Zr6BI12 (R-3) | r²SCAN+rVV10 | incompressibility K: 20.6 GPa
ScZr<sub>3</sub>Al<sub>8</sub> (R3m) | r²SCAN | incompressibility K: 115 GPa
CaYRh<sub>6</sub>B<sub>4</sub> (Pmmm) | r²SCAN | incompressibility K: 213 GPa
NiAu<sub>6</sub> (C2/m) | r²SCAN | incompressibility K: 132 GPa
AgNb<sub>4</sub>P<sub>2</sub>S<sub>20</sub> (C2/c) | r²SCAN+rVV10 | incompressibility K: 19.3 GPa